First-principles data

* NbBeB (Pmma): r2SCAN meta-GGA volume of the conventional unit cell 60.72 Å³, number of atoms in the cell 6
* Sr3Ni4As4 (C2/m): r2SCAN meta-GGA volume of the unit cell (22 atoms) 426.4 Å³
* Al2Hf2O7 (C2/m): GGA-PBEsol cell volume 267.1 Å³, number of atoms in the cell 22
* Mn3FeP4 (R3): GGA-PBE volume of the unit cell (hexagonal axes, Z = 3) 274.3 Å³
* VRuCoNi (Pmmm): GGA-PBEsol volume of the unit cell 46.08 Å³, number of atoms in the cell 4
* BaCu2Se2 (I4/mmm): r2SCAN meta-GGA unit-cell volume 217.2 Å³, number of atoms in the cell 10
* Cu3CeBi2 (P-3m1): HISS volume of the conventional unit cell 130.2 Å³, number of atoms in the cell 6
* HfNbCN (P3m1): GGA-PBE unit cell volume 46.19 Å³, number of formula units Z 1
* LiMnMoO4F (C2/c): r2SCAN meta-GGA unit cell volume (Z = 8) 844.2 Å³
* ordered Hf2.5Zr0.5Rh2 (P4/mmm): PET-OMat-S (machine-learned potential) conventional cell volume (10 atoms) 184.3 Å³
* Ni2PdPtGe2 (P4mm): r2SCAN meta-GGA unit cell volume 81.18 Å³, number of atoms in the cell 6
* Ti3Au4Sn4 (I-42m): r2SCAN meta-GGA volume of the conventional unit cell (Z = 2) 495.7 Å³
* Sr2CN2ClBr (Cm): HSE06 hybrid DFT unit-cell volume (Z = 2) 313.0 Å³, volume per atom 22.36 Å³
* YZr2Co9 (R3m): GGA-PBE unit cell volume (hexagonal axes, Z = 3) 492.5 Å³
* MnAu6Zn2 (C2/c): r2SCAN meta-GGA volume of the conventional unit cell (36 atoms) 601.2 Å³
* Fe2TlS3 (Cmcm): MACE-MPA-0 (machine-learned potential) (remark: doubtful: it relaxed to a cell whose proportions differ from the given one's by over 8%) unit cell volume 516.7 Å³, number of atoms in the cell 24